DFT results

glassy Si0.67Zr0.18Al0.15O1.925 by r2SCAN+rVV10 (remark: a learned potential made the glass) → vibrational entropy at 300 K 1.82 k_B per atom, zero-point energy 96.2 meV/atom
amorphous Zr61Al39 oxide by r2SCAN+rVV10 (remark: a learned potential made the glass) → vibrational entropy at 300 K 2.00 k_B per atom, zero-point energy 76.4 meV/atom
glassy silicon boron oxynitride (B/(Si+B) = 0.35, N/(N+O) = 0.65) by r2SCAN+rVV10 (remark: a learned potential made the glass) → vibrational entropy at 300 K 1.25 k_B per atom, zero-point energy 119 meV/atom
glassy Sn0.69In0.22Ga0.09O1.85 by r2SCAN+rVV10 (remark: a learned potential made the glass) → vibrational entropy at 300 K 2.42 k_B per atom, zero-point energy 67.5 meV/atom
amorphous Si63La37 oxide by r2SCAN+rVV10 (remark: a learned potential made the glass) → vibrational entropy at 300 K 2.19 k_B per atom, zero-point energy 86.1 meV/atom
glassy As–Sb–Te (20 at.% As, 40 at.% Sb and 40 at.% Te) by r2SCAN+rVV10 (remark: a learned potential made the glass) → vibrational entropy at 300 K 5.77 k_B per atom, zero-point energy 19.0 meV/atom
amorphous Ge6Se49Te45 by r2SCAN+rVV10 (remark: a learned potential made the glass) → vibrational entropy at 300 K 5.69 k_B per atom, zero-point energy 20.9 meV/atom
amorphous Fe69Ga19P12 by DFT-r2SCAN (remark: a learned potential made the glass; some cells are partly ordered) → vibrational entropy at 300 K 3.64 k_B per atom, zero-point energy 37.1 meV/atom
glassy In0.06Ge0.05Se0.89 by r2SCAN+rVV10 (remark: a learned potential made the glass) → vibrational entropy at 300 K 5.29 k_B per atom, zero-point energy 24.5 meV/atom
amorphous Co74B19P7 by DFT-r2SCAN (remark: a learned potential made the glass) → vibrational entropy at 300 K 3.01 k_B per atom, zero-point energy 49.1 meV/atom
amorphous Ge44Sb20Se36 by r2SCAN+rVV10 (remark: a learned potential made the glass) → vibrational entropy at 300 K 4.83 k_B per atom, zero-point energy 26.2 meV/atom
glassy Al0.72Zr0.28O1.64 by r2SCAN+rVV10 (remark: a learned potential made the glass) → vibrational entropy at 300 K 1.77 k_B per atom, zero-point energy 84.3 meV/atom
glassy Nb0.26Pb0.16Te0.58O1.97 by r2SCAN+rVV10 (remark: a learned potential made the glass) → vibrational entropy at 300 K 2.95 k_B per atom, zero-point energy 61.7 meV/atom
melt-quenched amorphous Fe0.74W0.11B0.15 by DFT-r2SCAN (remark: a learned potential made the glass) → vibrational entropy at 300 K 3.27 k_B per atom, zero-point energy 44.0 meV/atom
glassy Sb0.43Se0.57 by r2SCAN+rVV10 (remark: a learned potential made the glass) → vibrational entropy at 300 K 5.47 k_B per atom, zero-point energy 21.2 meV/atom
glassy Al0.55Ge0.4Si0.05O1.725 by r2SCAN+rVV10 (remark: a learned potential made the glass) → vibrational entropy at 300 K 1.83 k_B per atom, zero-point energy 86.8 meV/atom
glassy Al0.77Y0.23O1.5 by r2SCAN+rVV10 (remark: a learned potential made the glass) → vibrational entropy at 300 K 1.83 k_B per atom, zero-point energy 84.0 meV/atom
amorphous Si41Mg31Al28 oxide by r2SCAN+rVV10 (remark: a learned potential made the glass) → vibrational entropy at 300 K 1.73 k_B per atom, zero-point energy 92.9 meV/atom
amorphous Hf50Al25La25 oxynitride with 11% N by r2SCAN+rVV10 (remark: a learned potential made the glass) → vibrational entropy at 300 K 2.45 k_B per atom, zero-point energy 68.4 meV/atom
glassy B0.3Y0.26Zr0.24Si0.2O1.72 by r2SCAN+rVV10 (remark: a learned potential made the glass) → vibrational entropy at 300 K 2.01 k_B per atom, zero-point energy 90.7 meV/atom
melt-quenched amorphous W0.76La0.24 by DFT-r2SCAN (remark: a learned potential made the glass; the alloy has partly unmixed) → vibrational entropy at 300 K 5.10 k_B per atom, zero-point energy 21.8 meV/atom
amorphous Co66B22Ta12 by DFT-r2SCAN (remark: a learned potential made the glass) → vibrational entropy at 300 K 3.12 k_B per atom, zero-point energy 48.8 meV/atom
glassy Ge0.5Si0.08Se0.42 by r2SCAN+rVV10 (remark: a learned potential made the glass) → vibrational entropy at 300 K 4.45 k_B per atom, zero-point energy 30.8 meV/atom
glassy hafnium silicon oxynitride (Si/(Hf+Si) = 0.29, N/(N+O) = 0.43) by r2SCAN+rVV10 (remark: a learned potential made the glass) → vibrational entropy at 300 K 2.19 k_B per atom, zero-point energy 79.2 meV/atom
glassy C-H-Si-N (27 at.% H, 27 at.% Si and 13 at.% N, balance C, mass density 2.168 g cm⁻³) by r2SCAN+rVV10 (remark: a learned potential made the glass) → vibrational entropy at 300 K 1.082 k_B per atom, zero-point energy 161 meV/atom
glassy Si-H (34 at.% H, balance Si, mass density 2.218 g cm⁻³) by r2SCAN+rVV10 (remark: a learned potential made the glass) → vibrational entropy at 300 K 1.88 k_B per atom, zero-point energy 112 meV/atom
glassy Ge0.05Si0.26Se0.56S0.13 by r2SCAN+rVV10 (remark: a learned potential made the glass) → vibrational entropy at 300 K 4.11 k_B per atom, zero-point energy 40.2 meV/atom
glassy La0.76Sc0.24O1.5 by r2SCAN+rVV10 (remark: a learned potential made the glass) → vibrational entropy at 300 K 3.01 k_B per atom, zero-point energy 51.8 meV/atom
glassy Sn0.38In0.35Si0.27O1.825 by r2SCAN+rVV10 (remark: a learned potential made the glass) → vibrational entropy at 300 K 2.29 k_B per atom, zero-point energy 76.2 meV/atom
amorphous Si58Mg34Ca8 oxynitride with 24% N by r2SCAN+rVV10 (remark: a learned potential made the glass) → vibrational entropy at 300 K 1.73 k_B per atom, zero-point energy 94.0 meV/atom
melt-quenched amorphous Mn–B (75 at.% Mn and 25 at.% B) by DFT-r2SCAN (remark: a learned potential made the glass) → vibrational entropy at 300 K 3.01 k_B per atom, zero-point energy 49.9 meV/atom
glassy Sn0.45Al0.28In0.27O1.725 by r2SCAN+rVV10 (remark: a learned potential made the glass) → vibrational entropy at 300 K 2.24 k_B per atom, zero-point energy 72.3 meV/atom